DFT results

| Crystal | Space group | Case | Theory | Result |
|---|---|---|---|---|
| gold chromium telluride (AuCr₂Te₄) | Fd3̄m, #227 | - | r2SCAN+rVV10 | elastic constant (C11) 87.7 GPa; elastic constant (C12) 55.7 GPa; elastic constant (C44) 18.0 GPa |
| zirconium titanium carbide (ZrTiC) | C2/m, #12 | (311̄) face | r2SCAN | work function 3.65 eV |